Zn8Se7S in F-43m, light: 520, lifetime: 1, gap: HSE06, bands: semilocal / AMSET (on r2SCAN's bands) / μe in the photovoltaic cell: 442.6 cm²/(V s) / hole mobility in the cell: 40.7 cm²/(V s)
Ba2SiSe4 in P21/m / AMSET (on r2SCAN's bands) / μe in the photovoltaic cell: 9.1 cm²/(V s) / hole mobility in the cell: 8.4 cm²/(V s)